## interface between a-Hf0.8Al0.2O1.9 and SiGe3
DFT-r2SCAN results
remark: a learned potential made the glass; this method failed its lab check
insulator density: 7.823 g/cm^3
ε∞ of the gate dielectric: 3.777

## interface between a-La0.6Zr0.4O1.46N0.16 and GaN
DFT-r2SCAN results
remark: a learned potential made the glass
insulator density: 5.713 g/cm^3
ε∞ of the gate dielectric: 4.501